{"formula": "tetragonal CMoTa", "sg": "P4/nmm", "xc": "r2SCAN", "mean imaginary dielectric constant ε₂ due to interband transitions at wavelengths of 800 to 2500 nm": 24}